{"compound": "orthorhombic MgHgTe2", "space_group": "Pmn21", "method": "HSE06 with spin–orbit coupling", "undoped a-axis Seebeck coefficient at 600 K [μV K⁻¹]": -420, "undoped a-axis Seebeck coefficient at 900 K [μV K⁻¹]": -287, "Seebeck coefficient along b at zero doping and T = 600 K [μV K⁻¹]": -860, "Seebeck coefficient along b at zero doping and T = 900 K [μV K⁻¹]": -558, "Sc (undoped, 600 K) [μV K⁻¹]": -667, "Sc (undoped, 900 K) [μV K⁻¹]": -421}
{"compound": "orthorhombic WMoRhPt", "space_group": "Pmmm", "method": "DFT-r2SCAN", "density of states at the Fermi energy including spin-orbit interaction [per eV per atom]": 0.62}
{"compound": "orthorhombic Al3GaSb2Bi2", "space_group": "Fmm2", "method": "HLE16", "remark": "doubtful: the gap is so narrow that the bands may be crossed or inverted", "computed direct band gap [eV]": 0.093}
{"compound": "In4Sn", "space_group": "C2/m", "method": "DFT-r2SCAN", "remark": "elastically unstable", "mass per unit volume [g/cm^3]": 7.23}
{"compound": "orthorhombic La2RhIrSn4", "space_group": "Amm2", "method": "DFT-r2SCAN", "imaginary part of the interband dielectric function at 0.5 eV": 39, "imaginary part of the interband dielectric function at 0.75 eV": 27, "imaginary part of the interband dielectric function at 1 eV": 19, "imaginary part of the interband dielectric function at 1.25 eV": 17, "imaginary part of the interband dielectric function at 1.5 eV": 14, "imaginary part of the interband dielectric function at 2 eV": 15}
{"compound": "orthorhombic PtAu5", "space_group": "Cmmm", "system": "-1.2% biaxial strain parallel to (100)", "method": "DFT-HSE06", "lowest optical-branch frequency at the BZ center (negative for an imaginary mode) [cm-1]": 66.62}
{"compound": "orthorhombic MgCd2S3", "space_group": "Imm2", "system": "Cd monovacancy (V_Cd), under the most favorable growth conditions for the defect", "method": "r²SCAN with HSE06 band edges", "remark": "further charges may be stable", "formation energy E_f of the defect with charge -2 for a Fermi level at the top of the valence band [eV]": 5.27}
{"compound": "tetragonal CoAlGe", "space_group": "P4/nmm", "method": "DFT-PBEsol", "density of states within about 0.2 eV of the Fermi energy [states/eV per atom]": 0.464, "spin polarization near the Fermi level [%]": 23.98, "highest spin magnetic moment among all atomic sites [μ_B]": 0.404, "magnetocrystalline anisotropy energy (MAE, easy axis positive) [meV atom⁻¹]": 0.012, "magneto-crystalline anisotropy energy (MAE) per volume (positive values favour an easy axis) [MJ/m³]": 0.134, "element-resolved orbital moment for the most magnetic element [μ_B]": 0.020}